Simulation summary

At the GGA-PBEsol level, tetragonal hafnium palladium copper germanide (HfPdCuGe2) (space group I-4m2, #119) shows a unit-cell volume of 156.8 Å³ and a number of atoms in the cell of 10.
According to GGA-PBE, orthorhombic N2 Sb1 Th2 (space group Cmce, #64) has a unit-cell volume of 930.4 Å³, a number of formula units Z of 8 and a volume per atom of 23.26 Å³.
According to GGA-PBE, cubic perovskite NaSbO3 has a volume of the unit cell of 62.18 Å³, a number of atoms in the cell of 5 and a volume per atom of 12.44 Å³.
According to GGA-PBEsol, tetragonal YSn2 intermetallic (space group I41/amd, #141) has a cell volume of 331.9 Å³ and a number of formula units Z of 4.
According to r2SCAN meta-GGA, tetragonal Rh2AuIn intermetallic (space group P4/mmm, #123) has a unit cell volume (Z = 1) of 64.12 Å³.
At the r2SCAN+rVV10 level, cubic ScNi4Cu intermetallic (space group F-43m, #216) shows a cell volume of 290.4 Å³ and a number of atoms in the cell of 24.
At the r2SCAN meta-GGA level, BaPdAl4 (space group Cmcm) shows a unit-cell volume (Z = 4) of 510.5 Å³.
According to PET-MAD-S 1.6 (machine-learned potential), Na2AlF5 (space group Immm) has a unit cell volume of 193.3 Å³ and a number of atoms in the cell of 16.
According to HSE03, cubic hafnium zirconium carbide (Hf3ZrC4) (space group Pm-3m, #221) has a unit cell volume (8 atoms) of 100.9 Å³.
According to r2SCAN meta-GGA, orthorhombic rubidium manganese zirconium fluoride (RbMnZrF7) (space group Cmcm, #63) has a volume of the unit cell of 604.4 Å³ and a number of formula units Z of 4.
According to r2SCAN+rVV10, rhombohedral potassium lanthanum selenide (KLaSe2) (space group R-3m, #166) has a volume of the conventional unit cell (hexagonal axes) of 381.8 Å³ and a number of formula units Z of 3.
According to r2SCAN meta-GGA, cubic SrPtBi intermetallic (space group F-43m, #216) has a volume of the conventional unit cell (Z = 4) of 340.6 Å³ and a volume per atom of 28.38 Å³.